Computed values

## monoclinic Na2LaBiS4 [P2/m]
r2SCAN shifted to the HSE06 gap+SOC results
computed onset energy in excess of the band gap E_g: 0.30 eV
direct optical absorption onset E_onset at 10 μm⁻¹: 2.75 eV
coefficient of direct absorption for 589 nm light: 0.00 per μm
ideal solar cell efficiency for a 0.5 μm thick absorber with direct absorption only: 11.8 %

## orthorhombic SrPrCuSe2S [Cmcm]
r2SCAN shifted to the HSE06 gap results
remark: 4f levels left out
computed onset energy in excess of the band gap E_g: 0.67 eV
direct optical absorption onset E_onset at 10 μm⁻¹: 3.36 eV
coefficient of direct absorption for 589 nm light: 0.00 per μm
ideal solar cell efficiency for a 0.5 μm thick absorber with direct absorption only: 10.3 %

## CsRbPtTe2 [Imm2]
r2SCAN+rVV10 shifted to the HSE06 gap results
computed onset energy in excess of the band gap E_g: 0.69 eV
direct optical absorption onset E_onset at 10 μm⁻¹: 2.81 eV
coefficient of direct absorption for 589 nm light: 0.00 per μm
ideal solar cell efficiency for a 0.5 μm thick absorber with direct absorption only: 9.2 %

## monoclinic FeSnF6 [C2/m]
r2SCAN+U shifted to the HSE06 gap results
computed onset energy in excess of the band gap E_g: 2.81 eV
direct optical absorption onset E_onset at 10 μm⁻¹: 6.05 eV
coefficient of direct absorption for 589 nm light: 0.00 per μm
ideal solar cell efficiency for a 0.5 μm thick absorber with direct absorption only: 0.1 %

## triclinic Mg2FeTeO6 [P1]
r2SCAN+U shifted to the HSE06 gap results
computed onset energy in excess of the band gap E_g: 0.94 eV
direct optical absorption onset E_onset at 10 μm⁻¹: 4.45 eV
coefficient of direct absorption for 589 nm light: 0.13 per μm
ideal solar cell efficiency for a 0.5 μm thick absorber with direct absorption only: 7.6 %

## CsNaOsCl6 [C2]
r2SCAN+rVV10 shifted to the HSE06 gap results
computed onset energy in excess of the band gap E_g: 0.04 eV
direct optical absorption onset E_onset at 10 μm⁻¹: 2.84 eV
coefficient of direct absorption for 589 nm light: 0.014 per μm
ideal solar cell efficiency for a 0.5 μm thick absorber with direct absorption only: 9.0 %

## Cs2Cu2ThTe4 [C2/m]
r2SCAN+rVV10 shifted to the HSE06 gap results
computed onset energy in excess of the band gap E_g: 0.54 eV
direct optical absorption onset E_onset at 10 μm⁻¹: 2.58 eV
coefficient of direct absorption for 589 nm light: 1.6 per μm
ideal solar cell efficiency for a 0.5 μm thick absorber with direct absorption only: 18.0 %

## trigonal La2CF2 [P-3m1]
r2SCAN shifted to the HSE06 gap results
computed onset energy in excess of the band gap E_g: 0.06 eV
direct optical absorption onset E_onset at 10 μm⁻¹: 1.91 eV
coefficient of direct absorption for 589 nm light: 15 per μm
ideal solar cell efficiency for a 0.5 μm thick absorber with direct absorption only: 29.5 %

## orthorhombic Rb2Mg3GeP4 [C222]
r2SCAN+rVV10 shifted to the HSE06 gap results
computed onset energy in excess of the band gap E_g: 0.46 eV
direct optical absorption onset E_onset at 10 μm⁻¹: 2.38 eV
coefficient of direct absorption for 589 nm light: 1.1 per μm
ideal solar cell efficiency for a 0.5 μm thick absorber with direct absorption only: 15.4 %

## rhombohedral Rb2NaAmI6 [R-3m]
r2SCAN+rVV10 shifted to the HSE06 gap results
computed onset energy in excess of the band gap E_g: 0.12 eV
direct optical absorption onset E_onset at 10 μm⁻¹: 2.07 eV
ideal solar cell efficiency for a 0.5 μm thick absorber with direct absorption only: 22.7 %

## trigonal HgInZrI6 [P312]
r2SCAN+rVV10 shifted to the HSE06 gap results
computed onset energy in excess of the band gap E_g: 0.09 eV
direct optical absorption onset E_onset at 10 μm⁻¹: 1.12 eV
coefficient of direct absorption for 589 nm light: 5.3 per μm
ideal solar cell efficiency for a 0.5 μm thick absorber with direct absorption only: 9.4 %

## triclinic Fe5(TeO3)6Cl2 [P1]
r2SCAN+U+rVV10 shifted to the HSE06 gap results
computed onset energy in excess of the band gap E_g: 0.08 eV
direct optical absorption onset E_onset at 10 μm⁻¹: 3.22 eV
coefficient of direct absorption for 589 nm light: 0.35 per μm
ideal solar cell efficiency for a 0.5 μm thick absorber with direct absorption only: 19.4 %